Simulation summary

Ni6 Y12 Zn1 (No. 204); DFT (r2SCAN); unit cell volume (Z = 2) 906.3 Å³; volume per atom 23.85 Å³